First-principles data

We ran HSE on the Ga2In2STe3 (11-20) surface in R3m, #160 (4.1 Å film) and found that its surface ionization energy is 5.48 eV.
When a (010)-oriented surface of silver indium selenide (AgInSe2) in Pna21, #33 (17.1 Å film) is calculated with GGA-PBEsol, the surface ionization energy is 5.44 eV.
We ran r²SCAN+U on a (111)-oriented surface of barium nickel oxide (BaNiO2) in Cmcm, #63 (outermost layer a half layer of Ba, subsurface O, from the bulk band edges) and found that its surface ionization energy is 3.29 eV.
When a (110)-oriented surface of mercury zinc selenide (HgZnSe2) in Pna21, #33 (outermost layer Hg, subsurface Se, from the bulk band edges) is calculated with r²SCAN+rVV10, the surface ionization energy is 5.67 eV.
When a (111)-oriented surface of erbium yttrium copper oxide (ErY2CuO6) in C2/m, #12 is calculated with r²SCAN (remark: 4f levels left out), the surface ionization energy is 5.75 eV.
We ran PBEsol+D3 on the (100) surface of KInTe2 in I4/mcm (12.8 Å film) and found that its surface ionization energy is 5.30 eV.
We ran r²SCAN on the Be4CCaN2 (10-12) surface in P-3m1, #164 and found that its surface ionization energy is 2.30 eV.
We ran r²SCAN on a (10-14)-oriented surface of sodium thallium oxide (NaTlO2) in R-3m, #166 and found that its surface ionization energy is 5.23 eV.